DFT results

We ran DFT-r2SCAN on CaCdC4N4S4 [C2, No. 5] (remark: doubtful: the cell and its end members may not have kept one structure) and found that its energy of mixing ΔE_mix (reference states: CaC2N2S2 and CdC2N2S2, both in space group C2/c) is 6.637 meV per atom.